r2SCAN gives Mg₂Rh₅AlB₂ [#127] an absolute value of eQV_zz/h at the aluminum nucleus of 2.37 MHz, a highest nuclear quadrupole resonance frequency of aluminum of 0.712 MHz, a boron electric field gradient (Vzz) of 0.30 ×10²¹ V/m², a η of the EFG at B of 0.14, an absolute value of eQV_zz/h at the boron nucleus of 0.294 MHz and a highest nuclear quadrupole resonance frequency of boron of 0.147 MHz.

r2SCAN predicts that Y₉AlGe₃S₂₁ [#146] has an energy above the convex hull of 0.0 meV atom⁻¹, a cohesive energy of 5.16 eV per atom and a calculated density of 3.92 g/cm³.

r2SCAN gives Ba₂Mg₄AuGe₃ [#115] a real part of the dielectric function at 633 nm of 3.6 and an Im(ε) at 633 nm of 11.

TPSS gives KScSeTe [#160] a calculated direct band gap of 1.522 eV.

r²SCAN+rVV10 gives Si₀.₇₂Al₀.₁₅Zr₀.₁₃O₀.₆₉₇N₀.₈₁₉ glass (remark: a learned potential made the glass) a mass density (ρ) of 3.264 g/cm³, a Young's modulus of 177.761 GPa, an average number of nearest neighbors per cation of 4.288, a mean bond distance of 1.803 Å and a formation energy per atom (E_form) of -1.982 eV per atom.

PBEsol gives a neutral Ag-on-Al antisite in Zr2AgAl2 [P4/mbm] (40-atom cell) a near-Fermi-level density of states (DOS, window half-width ≈ 0.4 eV) of 0.527 states/eV per atom.

r²SCAN+U gives Na₃CoCr₃O₈ [#166] a net magnetic moment μ of 0.0 μ_B/atom.

isotropic Eliashberg theory in r²SCAN predicts that Sc2Si3 [Fdd2] has an isotropic Eliashberg Tc of 0.2 K.